{"formula": "beryllium orthosilicate", "sg": "Pc, monoclinic", "lab value": "Be2SiO4 (phenacite, R-3): bulk modulus 212.8 GPa (single crystal, 298 K, adiabatic)", "xc": "r2SCAN meta-GGA", "incompressibility [GPa]": 144}
{"formula": "EuIrSi3", "sg": "I4mm", "case": "(100) surface, ending in EuIrSi3 over EuIrSi3", "xc": "r2SCAN meta-GGA", "vacuum work function [eV]": 4.02}
{"formula": "YFe4Al8", "sg": "I4/mmm, tetragonal", "xc": "r2SCAN meta-GGA", "rms thermal displacement of Y atoms parallel to c at 298 K [angstrom]": 0.069, "u_rms of Y perpendicular to c at 298 K [angstrom]": 0.069, "rms thermal displacement of Fe atoms parallel to c at 298 K [angstrom]": 0.062, "u_rms of Fe perpendicular to c at 298 K [angstrom]": 0.065, "rms thermal displacement of Al atoms parallel to c at 298 K [angstrom]": 0.078, "u_rms of Al perpendicular to c at 298 K [angstrom]": 0.073}
{"formula": "KSn2(AsO4)3", "sg": "R-3c, rhombohedral", "case": "119Sn Mössbauer spectrum", "xc": "r2SCAN meta-GGA", "tin isomer shift referenced to SnO2 or CaSnO3 [mm/s]": -0.22, "tin quadrupole splitting Δ [mm/s]": 0.07, "EFG tensor eigenvalue Vzz for Sn [×10²¹ V/m²]": -0.79, "electric field gradient asymmetry η at the tin nucleus": 0.00}